Experiment gives TiAl (γ, P4/mmm) at ambient pressure a Poisson's ratio of 0.238. Calculations on L10 titanium aluminide (at 8 GPa) with PBEsol yield an elastic constant C13 of 122.0 GPa, an elastic constant C33 of 202.4 GPa, an elastic constant C44 of 142.0 GPa, a Poisson's ratio (Hill) of 0.278, a polycrystalline P-wave velocity of 7.799 km s⁻¹ and a transverse elastic wave velocity in the polycrystal of 4.325 km s⁻¹.
Calculations on CdCS3 [R-3c, #167] with PBEsol yield an elastic constant C13 of 40.68 GPa, an elastic constant C33 of 53.97 GPa, an elastic constant C44 of 15.56 GPa, a Poisson's ratio (Hill) of 0.346, a polycrystalline P-wave velocity of 4.611 km s⁻¹ and a transverse elastic wave velocity in the polycrystal of 2.240 km s⁻¹.
With LDA, we obtain for NiRhAl2 [P4/mmm, #123] an elastic constant C13 of 175.0 GPa, an elastic constant C33 of 272.3 GPa, an elastic constant C44 of 134.8 GPa, a Poisson's ratio (Hill) of 0.301, a polycrystalline P-wave velocity of 6.761 km s⁻¹ and a transverse elastic wave velocity in the polycrystal of 3.609 km s⁻¹.
With PBEsol, we obtain for Al3PAs2 [P3m1, #156] an elastic constant C13 of 40.74 GPa, an elastic constant C33 of 149.0 GPa, an elastic constant C44 of 36.47 GPa, a Poisson's ratio (Hill) of 0.271, an empirically estimated Vickers hardness of 6.261 GPa and a polycrystalline P-wave velocity of 6.345 km s⁻¹.
Calculations on YTaO4 (yttrium tantalate) [I41/amd, #141] with PBEsol yield an elastic constant C13 of 85.19 GPa, an elastic constant C33 of 264.4 GPa, an elastic constant C44 of 29.33 GPa, a Poisson's ratio (Hill) of 0.359, a polycrystalline P-wave velocity of 5.508 km s⁻¹ and a transverse elastic wave velocity in the polycrystal of 2.581 km s⁻¹.
With PBEsol, we obtain for AlBNP [P3m1, #156] an elastic constant C13 of 60.28 GPa, an elastic constant C33 of 392.4 GPa, an elastic constant C44 of 78.08 GPa, a Poisson's ratio (Hill) of 0.227, a polycrystalline P-wave velocity of 10.39 km s⁻¹ and a transverse elastic wave velocity in the polycrystal of 6.178 km s⁻¹.
Calculations on YAlN2 [P3m1] with PBEsol yield an elastic constant C13 of 113.6 GPa, an elastic constant C33 of 205.6 GPa, an elastic constant C44 of 35.02 GPa, a Poisson's ratio (Hill) of 0.360, a polycrystalline P-wave velocity of 6.789 km s⁻¹ and a transverse elastic wave velocity in the polycrystal of 3.179 km s⁻¹.
With PBEsol, we obtain for CdZnTe2 [R3m, #160] an elastic constant C13 of 29.40 GPa, an elastic constant C33 of 81.20 GPa, an elastic constant C44 of 15.71 GPa, a Poisson's ratio (Hill) of 0.324, a polycrystalline P-wave velocity of 3.444 km s⁻¹ and a transverse elastic wave velocity in the polycrystal of 1.756 km s⁻¹.
Calculations on MgHgS2 [P-4m2, #115] (+1% biaxial strain in the (001) plane) with PBEsol yield an elastic constant C13 of 50.21 GPa, an elastic constant C33 of 60.25 GPa, an elastic constant C44 of 24.24 GPa, an E_strained − E_unstrained of 0.669 meV per atom, a ⟨σ∥⟩ (tension positive) of 0.448 GPa and a Poisson's ratio (Hill) of 0.366.